{"compound": "tetragonal ordered ScIn0.8Ga0.2", "space_group": "P4/mmm", "method": "DFT-PBEsol", "cell volume per atom [A^3/atom]": 20.9}
{"compound": "HfSiO glass (atomic ratio Hf:Si:O = 16.7:16.7:66.7)", "system": "platinum at an interstitial site (Pt_i)", "method": "hybrid DFT (HSE06)", "remark": "this method missed its lab check; a learned potential made the glass", "standard deviation of the site distribution of vertical levels for the +3 to +2 transition, referenced to the valence band top [eV]": 0.30, "standard deviation of the site distribution of vertical levels for the +2 to +1 transition, referenced to the valence band top [eV]": 0.84, "standard deviation of the site distribution of vertical levels for the +1 to +2 transition, referenced to the valence band top [eV]": 0.21, "standard deviation of the site distribution of vertical levels for the +1 to 0 transition, referenced to the valence band top [eV]": 0.51, "standard deviation of the site distribution of vertical levels for the 0 to +1 transition, referenced to the valence band top [eV]": 0.16, "standard deviation of the site distribution of vertical levels for the -1 to 0 transition, referenced to the valence band top [eV]": 0.57}
{"compound": "orthorhombic strontium iridium oxide (Sr2IrO5)", "space_group": "Pnma", "method": "hybrid DFT (HSE06)", "calculated VBM–CBM gap [eV]": 1.96}
{"compound": "monoclinic Ti4CN", "space_group": "P2_1/c", "method": "DFT (r2SCAN)", "elastic constant C44 [GPa]": 138, "elastic constant C55 [GPa]": 135, "elastic constant C66 [GPa]": 147, "elastic constant C15 [GPa]": 19.2, "elastic constant C25 [GPa]": -25.7, "elastic constant C35 [GPa]": 23.7}
{"compound": "tetragonal Sc4TiCd5 intermetallic", "space_group": "P4/mmm", "system": "under biaxial strain of -1% in the (110) plane", "method": "PBEsol+DMFT", "maximum dynamically screened moment of a d shell in the paramagnetic state [Bohr magnetons]": 0.791, "largest unscreened (instantaneous) d-shell local moment [Bohr magnetons]": 1.906, "quasiparticle mass renormalization": 1.216}
{"compound": "Ba2CaB2S6", "space_group": "C2/m", "method": "DFT (r2SCAN)", "high-frequency dielectric constant ε_∞": 4.52, "ionic part of the relative permittivity": 7.21, "refr. index": 2.13, "birefringence δ": 0.291, "sub-bandgap reflectance": 0.130, "optical polarizability [Å³ per formula unit]": 34.3}
{"compound": "orthorhombic rubidium sodium copper bromide (Rb2NaCuBr5)", "space_group": "Cmc2_1", "method": "r2SCAN+U+rVV10", "main component V_zz of the EFG tensor at Na [×10²¹ V/m²]": 0.35, "EFG asymmetry parameter η at the Na site": 0.75, "magnitude of the Na quadrupole coupling constant [MHz]": 0.890, "highest NQR transition frequency for Na [MHz]": 0.485, "main component V_zz of the EFG tensor at Cu [×10²¹ V/m²]": -12.9, "EFG asymmetry parameter η at the Cu site": 0.08}
{"compound": "tetragonal bismuth magnesium tantalum oxide (BiMgTaO6)", "space_group": "P4_2nm", "method": "DFT (r2SCAN)", "bulk modulus B_0 [GPa]": 162}
{"compound": "Sc4Cu2GaAl", "space_group": "R-3m", "method": "hybrid DFT (HSE06)", "DOS within ~0.4 eV of E_F [states/eV per atom]": 0.458}
{"compound": "cubic ScZrFeNi intermetallic", "space_group": "F-43m", "method": "DFT (r2SCAN)", "interband part of Im ε(ω) at a photon energy of 0.5 eV": 61, "interband part of Im ε(ω) at a photon energy of 0.75 eV": 38, "interband part of Im ε(ω) at a photon energy of 1 eV": 31, "interband part of Im ε(ω) at a photon energy of 1.25 eV": 23, "interband part of Im ε(ω) at a photon energy of 1.5 eV": 18, "interband part of Im ε(ω) at a photon energy of 2 eV": 18}
{"compound": "orthorhombic CsNaGeF6", "space_group": "Pbcm", "method": "DFT (r2SCAN)", "F 2p PDOS per atom integrated over occupied states": 5.7, "occupied F 2p band centre relative to the VBM [eV]": -1.44}
{"compound": "orthorhombic rubidium platinum sulfide (Rb2Pt3S4)", "space_group": "Fmmm", "method": "DFT (r2SCAN)", "calculated density [g/cm3]": 6.42, "energy above the lowest-energy combination of other phases [meV atom⁻¹]": -2, "cohesive energy [eV/atom]": 4.23}